{"compound": "HgVSbCl6", "space_group": "P312", "method": "r2SCAN+U+rVV10", "saturation magnetic polarisation Js [T]": 0.078}